Task: estimate the r²SCAN result for Ca2FeSn2 (C2/m).
Answer: unit-cell volume (Z = 4) 518.6 Å³

Task: estimate the PBEsol result for Ag₂ZnGeS₂Se₂ (Fmm2).
Answer: unit-cell volume (32 atoms) 719.4 Å³

Q: What does r²SCAN give for Ca₃Ce₂NpN₆ (calcium cerium neptunium nitride) (C2/m)?
A: The unit-cell volume is 373.7 Å³, the number of formula units Z is 2 and the volume per atom is 15.57 Å³.

Task: estimate the r2SCAN+rVV10 result for HfZr₂S₆ (hafnium zirconium sulfide) (C2/m).
Answer: unit-cell volume 408.4 Å³ and number of atoms in the cell 18

Task: estimate the PET-OMat-S (machine-learned potential) result for rock-salt LaSb (Fm-3m).
Answer: unit-cell volume (Z = 4) 280.9 Å³

Q: What does MACE-MPA-0 (machine-learned potential) give for NaLaTiO4 (P4/nmm)?
A: The unit-cell volume is 189.6 Å³ and the number of atoms in the cell is 14.

Task: estimate the PBE+D3(BJ) result for GaBNAs (P6̄m2).
Answer: unit-cell volume 68.76 Å³, number of atoms in the cell 4 and volume per atom 17.19 Å³

Q: What does PBE+D3(BJ)-ATM give for AgGaSSe (P3m1)?
A: The unit-cell volume (Z = 2) is 189.5 Å³.